NiTcF6 (space group I4/m, no. 87) by r²SCAN+U => unit cell volume (Z = 2) 229.4 Å³, volume per atom 14.34 Å³
Al3AsO6 (space group P-3, no. 147) by r²SCAN+rVV10 => unit cell volume (Z = 2) 207.8 Å³
GaZrN2 (space group P4/mmm, no. 123) by r2SCAN => unit cell volume (Z = 1) 45.64 Å³
beryllium monosulfide (space group P42/mnm, no. 136) by r²SCAN+rVV10 => unit cell volume 119.9 Å³, number of atoms in the cell 8
Sc2WO5 (space group C2/m, no. 12) by r2SCAN => unit cell volume (64 atoms) 723.8 Å³, volume per atom 11.31 Å³
ZrVSb (space group I4/mmm, no. 139) by r2SCAN => unit cell volume 234.1 Å³, number of formula units Z 4, volume per atom 19.51 Å³
trigonal tellurium (space group P3121, no. 152) by PBE => unit cell volume 106.1 Å³, number of atoms in the cell 3, volume per atom 35.38 Å³
L12 Fe3Ge by PBE => unit cell volume 48.12 Å³, number of atoms in the cell 4
Zr5TiO6 (space group P-6) by r2SCAN => unit cell volume 149.1 Å³, number of formula units Z 1
NaIrCdH6 (space group F-43m, no. 216) by r2SCAN => unit cell volume (36 atoms) 335.5 Å³
β-InGaO3 by SevenNet-0 (machine-learned potential) => unit cell volume (20 atoms) 256.9 Å³, volume per atom 12.85 Å³
HgTaO3 (space group Pm-3m, no. 221) by PBEsol => unit cell volume (5 atoms) 64.07 Å³, volume per atom 12.81 Å³
Zr2Sn3MoSe12 (space group P312, no. 149) by rev-vdW-DF2 => unit cell volume 451.5 Å³, number of atoms in the cell 18, volume per atom 25.08 Å³
ScHf3C2Te2 (space group P-6m2, no. 187) by PBEsol => unit cell volume 274.7 Å³, number of formula units Z 2
lithium indium ditelluride (space group R3m, no. 160) by MACE-MPA-0 (machine-learned potential) => unit cell volume (hexagonal axes) 400.9 Å³, number of formula units Z 3
Ba3CaTe4 (space group Cmmm) by mBEEF => unit cell volume (16 atoms) 668.8 Å³